DFT results

crystal & symmetry & method & theoretical band gap [eV] \\
\hline
thallium chromium protactinium selenide (Tl3Cr2PaSe6) & #12 & HSE06 & 0.00 \\
cadmium beryllium telluride (CdBe3Te4) & #31 & HSE06 & 2.55 \\